At the r2SCAN level, Na3BeZn2P3 (Cmcm) shows a net moment of 0.00 μB per formula unit.
According to r²SCAN+rVV10, barium zinc fluoride (BaZnF4) (Cmcm, #63) has a net moment of 0.00 μB per formula unit.
According to r2SCAN, CoAl5B6O18 (P-1, #2) has a net moment of 0.00 μB per formula unit.
At the r²SCAN+U level, manganese tin fluoride (MnSnF6) (R-3, #148) shows a net moment of 0.00 μB per formula unit.
According to r2SCAN, Mn2La3PN4 (P4/mmm, #123) has a net moment of 0.00 μB per formula unit.
At the r²SCAN+rVV10 level, IrTh3H4O4 (P4/mmm, #123) shows a net moment of 0.00 μB per formula unit.
At the r2SCAN level, La2O2(CN2) (P-3m1) shows a net moment of 0.00 μB per formula unit.
At the r2SCAN level, lithium vanadium sulfide (LiV2S4) (C2/m, #12) (remark: the magnetic order is undecided) shows a net moment of 3.00 μB per formula unit.
According to r2SCAN, cesium sodium niobium fluoride (Cs2NaNbF6) (Fm-3m, #225) has a net moment of 0.00 μB per formula unit.
At the r2SCAN level, cerium nickel boride (CeNiB4) (I4/mmm, #139) shows a net moment of 0.00 μB per formula unit.
At the r2SCAN level, zinc zirconate (ZnZrO3) (R-3, #148) shows a net moment of 0.00 μB per formula unit.
At the r2SCAN level, tricesium phosphate (Cs3PO4) (I-42m, #121) shows a net moment of 0.00 μB per formula unit.
According to HSE06, NaTiO4H3 (R-3, #148) has a net moment of 0.00 μB per formula unit.
According to r2SCAN, Cs2U2O7 (C2/m) has a net moment of 0.00 μB per formula unit.
According to PBE, TaB3 (R-3m) has a net moment of 0.00 μB per formula unit.
According to r²SCAN+rVV10, Cd6SiTe8 (F-43m) has a net moment of 0.00 μB per formula unit.
At the r²SCAN+rVV10 level, BiPoF (R3m, #160) shows a net moment of 0.00 μB per formula unit.
According to PBE, Ga2SeS (R3m, #160) has a net moment of 0.00 μB per formula unit.
At the r²SCAN+rVV10 level, Ca4Au3Bi intermetallic (I4/mmm, #139) shows a net moment of 0.00 μB per formula unit.
At the PBE0 level, rubidium fluoride (RbF2) (I4/mmm, #139) shows a net moment of 0.00 μB per formula unit.
According to r2SCAN, Hf2Os3Si (P63/mmc) has a net moment of 0.00 μB per formula unit.
At the r2SCAN level, potassium lanthanum chromium oxide (KLaCrO3) (Imm2, #44) (remark: not the ground state) shows a net moment of 3.94 μB per formula unit.
At the r²SCAN+D4 level, Mo6HfS14I4Br2Cl6 (C2/m, #12) shows a net moment of 0.00 μB per formula unit.
According to r2SCAN, TlSe-type InGaTe2 (I4/mcm) has a net moment of 0.00 μB per formula unit.
At the r2SCAN level, HgCrSe2O8 (C2/m, #12) shows a net moment of 0.00 μB per formula unit.
At the r²SCAN+rVV10 level, Cu2ZnGeSe4 (I-4) shows a net moment of 0.00 μB per formula unit.
According to optB86b-vdW, tantalum vanadium selenide (TaVSe5) (I4mm, #107) has a net moment of 0.19 μB per formula unit.
According to r2SCAN, SrCaPb intermetallic (P-62m, #189) has a net moment of 0.00 μB per formula unit.
At the r2SCAN level, ZrTiCu2 intermetallic (P4mm, #99) shows a net moment of 0.00 μB per formula unit.
According to r2SCAN, YRhGa3Ge (I4mm) has a net moment of 0.00 μB per formula unit.
At the HSE06 level, magnesium cadmium zinc oxide (MgCdZn2O4) (I-42m, #121) shows a net moment of 0.00 μB per formula unit.
According to r2SCAN, MgMo2O7 (C2/c) has a net moment of 0.00 μB per formula unit.